- Au$_{3}$Mg$_{9}$Ca (C2/m): DFT-r2SCAN electrons per atom (filled shells, Au 5d) 9.8, band centre from the Fermi level (filled shells, Au 5d) -5.15 eV
- Zr2Co5GaB2 (P4/mbm): DFT-r2SCAN electrons per atom (filled shells, Zr 4d) 3.1, band centre from the Fermi level (filled shells, Zr 4d) -3.13 eV, electrons per atom (filled shells, Co 3d) 7.9, band centre from the Fermi level (filled shells, Co 3d) -2.22 eV, electrons per atom (filled shells, Ga 4s) 1.2, band centre from the Fermi level (filled shells, Ga 4s) -7.37 eV
- FeNi2Cu (I4/mmm): DFT-r2SCAN electrons per atom (filled shells, Fe 3d) 6.6, band centre from the Fermi level (filled shells, Fe 3d) -3.45 eV, electrons per atom (filled shells, Ni 3d) 8.9, band centre from the Fermi level (filled shells, Ni 3d) -2.12 eV, electrons per atom (filled shells, Cu 3d) 9.7, band centre from the Fermi level (filled shells, Cu 3d) -3.19 eV
- OsCrRbO$_{6}$ (P312): DFT-r2SCAN electrons per atom (filled shells, Rb 4p) 6.0, band centre from the valence band top (filled shells, Rb 4p) -9.47 eV, electrons per atom (filled shells, Cr 3d) 4.0, band centre from the valence band top (filled shells, Cr 3d) -2.72 eV, electrons per atom (filled shells, Os 5d) 4.8, band centre from the valence band top (filled shells, Os 5d) -6.46 eV
- NiAs-type NbS: DFT-r2SCAN electrons per atom (filled shells, Nb 4d) 4.4, band centre from the Fermi level (filled shells, Nb 4d) -3.43 eV, electrons per atom (filled shells, S 3p) 4.3, band centre from the Fermi level (filled shells, S 3p) -6.13 eV
- IrAsS (Pmn2$_{1}$): DFT-r2SCAN electrons per atom (filled shells, Ir 5d) 7.9, band centre from the valence band top (filled shells, Ir 5d) -3.10 eV, electrons per atom (filled shells, As 4s) 1.6, band centre from the valence band top (filled shells, As 4s) -11.40 eV, electrons per atom (filled shells, As 4p) 3.2, band centre from the valence band top (filled shells, As 4p) -4.14 eV
- PbU (I4$_{1}$/amd): DFT-r2SCAN electrons per atom (filled shells, U 6d) 2.5, band centre from the Fermi level (filled shells, U 6d) -2.11 eV, electrons per atom (filled shells, U 5f) 3.0, band centre from the Fermi level (filled shells, U 5f) -0.66 eV, electrons per atom (filled shells, Pb 6s) 1.4, band centre from the Fermi level (filled shells, Pb 6s) -8.59 eV
- HfLi$_{8}$O$_{6}$ (R$\bar{3}$): DFT-r2SCAN electrons per atom (filled shells, Hf 5d) 1.8, band centre from the valence band top (filled shells, Hf 5d) -2.56 eV, electrons per atom (filled shells, O 2p) 5.3, band centre from the valence band top (filled shells, O 2p) -1.46 eV